formula & space group & case & functional & result \\
\hline
BiMg$_2$O$_2$(PO$_4$) & Pnma & Cl dopant on an O site, site 8d at 0.0 0.5 0.83, in the growth that favours it most & r2SCAN with HSE06 band edges & energy of formation for net charge +1 with the electron chemical potential at the VBM -0.11 eV; energy of formation for net charge 0 with the electron chemical potential at the VBM 3.99 eV; energy of formation for net charge -1 with the electron chemical potential at the VBM 8.61 eV \\
silver tin gallium fluoride AgSnGaF$_6$ & P3 & -1.5% biaxial strain in the (0001) plane & r²SCAN & cell volume per atom 13.5 Å³ per atom \\